DFT results

Crystal; Symmetry; Case; Functional; Remark; Result
SrCa₂Te₃; Immm; v_Te, crystallographic position 4j, x/a = 0.5, y/b = 0, z/c = 0.17; DD-RSH-CAM; further charges may be stable; "transition level ε(2+/+) measured from the VBM 1.45 eV; transition level ε(2+/+) measured down from the CBM 1.31 eV; transition level ε(+/0) measured from the VBM 2.26 eV; transition level ε(+/0) measured down from the CBM 0.51 eV"
a-Sc₀.₄O₀.₆; -; Nᵢ, site-averaged, electron reservoir at the VBM and atomic reservoir of N₂ molecules; hybrid DFT (HSE06); "this method failed its lab check; a learned potential made the glass"; "formation energy in charge state +1 1.13 eV; formation energy in charge state 0 3.64 eV; formation energy in charge state -1 6.30 eV; formation energy in charge state -2 9.63 eV; formation energy in charge state -3 12.29 eV"